Computed values

At the r2SCAN meta-GGA level, Zn2TeO5 [C2/c] shows a field gradient Vzz (Zn) of -2.97 ×10²¹ V/m², a field gradient's asymmetry (Zn) of 0.45, a quadrupole coupling size (Zn) of 8.76 MHz, a highest NQR line (Zn) of 2.53 MHz, a field gradient Vzz (Te) of 19.5 ×10²¹ V/m² and a field gradient's asymmetry (Te) of 0.15.
At the r2SCAN meta-GGA level, CGe2OTi4 [#164] shows a field gradient Vzz (O) of -0.80 ×10²¹ V/m², a field gradient's asymmetry (O) of 0.00, a quadrupole coupling size (O) of 0.497 MHz and a highest NQR line (O) of 0.149 MHz.
At the r²SCAN+rVV10 level, Tl(NO3)3·3H2O [#148] shows a field gradient Vzz (Tl) of -3.38 ×10²¹ V/m², a field gradient's asymmetry (Tl) of 0.00, a field gradient Vzz (N) of 0.66 ×10²¹ V/m², a field gradient's asymmetry (N) of 0.44, a quadrupole coupling size (N) of 0.328 MHz and a highest NQR line (N) of 0.282 MHz.
At the r2SCAN meta-GGA level, AsCdGaS [#160] shows a field gradient Vzz (Cd) of -6.66 ×10²¹ V/m², a field gradient's asymmetry (Cd) of 0.00, a field gradient Vzz (Ga) of 3.56 ×10²¹ V/m², a field gradient's asymmetry (Ga) of 0.00, a quadrupole coupling size (Ga) of 14.7 MHz and a highest NQR line (Ga) of 7.36 MHz.
According to r2SCAN meta-GGA, AgZn7 [#225] has a field gradient Vzz (Ag) of 0.00 ×10²¹ V/m².
At the r2SCAN meta-GGA level, Ca2F9NaRb3 [#164] shows a field gradient Vzz (Na) of -0.03 ×10²¹ V/m², a field gradient Vzz (Ca) of -0.34 ×10²¹ V/m², a field gradient's asymmetry (Ca) of 0.00, a quadrupole coupling size (Ca) of 0.332 MHz and a highest NQR line (Ca) of 0.071 MHz.
At the r2SCAN meta-GGA level, Ge2InPt7 [#139] shows a field gradient Vzz (In) of -0.34 ×10²¹ V/m², a field gradient's asymmetry (In) of 0.00, a quadrupole coupling size (In) of 6.39 MHz, a highest NQR line (In) of 1.07 MHz, a field gradient Vzz (Ge) of 0.73 ×10²¹ V/m² and a field gradient's asymmetry (Ge) of 0.00.
At the r²SCAN+rVV10 level, Br2Cs2F4Pd [#139] shows a field gradient Vzz (Cs) of 8.12 ×10²¹ V/m², a field gradient's asymmetry (Cs) of 0.00, a quadrupole coupling size (Cs) of 0.673 MHz, a highest NQR line (Cs) of 0.144 MHz, a field gradient Vzz (Br) of 59.1 ×10²¹ V/m² and a field gradient's asymmetry (Br) of 0.00.